| crystal | symmetry | case | method | remark | formation energy with Fermi level in mid gap [eV] |
|---|---|---|---|---|---|
| SrCaF4 | R-3m | interstitial F, in the growth that favours it most | r²SCAN with HSE06 band edges | - | -0.93 |
| Sr2TiO3F2 | P4/nmm | F on O's site, site 4f at 0.75 0.25 0.29, in the growth that favours it most | r²SCAN with HSE06 band edges | further charges may be stable | -0.74 |
| BiScO3 | R3c | Bi vacancy, in the growth that favours it most | r²SCAN with HSE06 band edges | - | 0.58 |
| LaMg3Bi3 | R-3 | substitutional Al impurity at the Mg site, in the growth that favours it most | r²SCAN+rVV10 with HSE06 band edges | further charges may be stable | 0.68 |
| SrTiSiO5 | C2/c | Li on Sr's site, in the growth that favours it most | r²SCAN with HSE06 band edges | - | 0.97 |
| ZnAs2 | P2_1/c | substitutional S impurity at the As site, site 4e at 0.07 0.74 0.89, in the growth that favours it most | r²SCAN with HSE06 band edges | - | 1.55 |
| Si-I | - | Pd substitutional, in the growth that favours it most | r²SCAN with HSE06 band edges | further charges may be stable | 2.01 |
| Ca2GeO4 | Pnma | interstitial Ca, in the growth that favours it most | r²SCAN with HSE06 band edges | further charges may be stable | 1.09 |
| KNa2BO3 | Pmmn | substitutional Pm impurity at the Na site, in the growth that favours it most | r²SCAN with HSE06 band edges | further charges may be stable | 0.80 |
| ZnSc2O4 spinel | - | O vacancy, in the growth that favours it most | r²SCAN with HSE06 band edges | further charges may be stable | 1.49 |
| CuSbS3 | R-3 | Sb self-interstitial, in the growth that favours it most | r²SCAN+rVV10 with HSE06 band edges | further charges may be stable | 0.80 |
| Ba2InSbSe5 | Cmc21 | Ba vacancy, site 4a at 0 0.11 0, in the growth that favours it most | r²SCAN+rVV10 with HSE06 band edges | By its imaginary polar vibration the perfect crystal would distort at 0 K, and these numbers are for the undistorted form | 0.40 |
| Hg2ZnSe3 | Cc | Hg vacancy, site 4a at 0 0.08 0, in the growth that favours it most | r²SCAN+rVV10 with HSE06 band edges | further charges may be stable | 1.47 |
| Ca2BiO2(AsO4) | Cmc2_1 | As vacancy, in the growth that favours it most | r²SCAN with HSE06 band edges | further charges may be stable | 3.85 |
| SnB2O3F2 | P31m | In on Sn's site, in the growth that favours it most | r²SCAN+rVV10 with HSE06 band edges | - | 0.37 |
| 3R-CuInO2 | - | substitutional Mg impurity at the Cu site, in the growth that favours it most | r²SCAN with HSE06 band edges | - | 1.85 |
| La3CuSiS7 | P6_3 | substitutional Pr impurity at the La site, in the growth that favours it most | r²SCAN with HSE06 band edges | - | 0.00 |
| 6H-ZnS | P6_3mc | substitutional Li impurity at the Zn site, site 2a at 0 0 0, in the growth that favours it most | r²SCAN with HSE06 band edges | further charges may be stable | -0.16 |
| pyrochlore-type Sc2Si2O7 | - | Sc antisite on the Si site, in the growth that favours it most | r²SCAN with HSE06 band edges | further charges may be stable | 1.86 |
| breyite (CaSiO3) | - | Ca vacancy, site 2i at 0.41 0.77 0.35, in the growth that favours it most | r²SCAN with HSE06 band edges | - | 0.87 |
| alpha-Mg3Sb2 | - | substitutional Tm impurity at the Mg site, site 1a at 0 0 0, in the growth that favours it most | r²SCAN+rVV10 with HSE06 band edges | - | 0.00 |
| Bi3In4S10 | P-1 | N on S's site, site 2i at 0.37 0.52 0.9, in the growth that favours it most | r²SCAN with HSE06 band edges | - | 2.30 |
| Ba2WO3F4 | Cc | O antisite on the F site, site 4a at 0.19 0.08 0.89, in the growth that favours it most | r²SCAN with HSE06 band edges | - | 1.42 |
| LiZn(CO3)(OH) | Pmn2_1 | Li antisite on the Zn site, in the growth that favours it most | r²SCAN with HSE06 band edges | further charges may be stable | 0.45 |
| GaAl2P3 | Cc | Ga on Al's site, site 4a at 0.5 0.08 0.5, in the growth that favours it most | r²SCAN with HSE06 band edges | - | 0.00 |
| Lu2WO6 | P2_12_12_1 | substitutional Cl impurity at the O site, site 4a at 0.18 0.64 0.82, in the growth that favours it most | r²SCAN with HSE06 band edges | - | 0.36 |
| AgZnInSe3 | Cm | In vacancy, in the growth that favours it most | r²SCAN+rVV10 with HSE06 band edges | further charges may be stable | 1.84 |
| LiNbO3-type ZnGeO3 | R3c | O vacancy, in the growth that favours it most | r²SCAN with HSE06 band edges | further charges may be stable | 0.13 |
| anti-Ruddlesden–Popper Ca4Bi2O | - | O antisite on the Bi site, in the growth that favours it most | r²SCAN+rVV10 with HSE06 band edges | - | 2.05 |
| YAgTe2 | P-42_1m | H interstitial defect, in the growth that favours it most | r²SCAN+rVV10 with HSE06 band edges | - | 1.91 |
| InAl3P4 | P-43m | P self-interstitial, in the growth that favours it most | r²SCAN with HSE06 band edges | further charges may be stable | 2.88 |
| Zn2SnSiN4 | Pmn2_1 | substitutional C impurity at the N site, site 4b at 0.22 0.82 0.89, in equilibrium with the phases into which the crystal would decompose | r²SCAN with HSE06 band edges | - | 3.48 |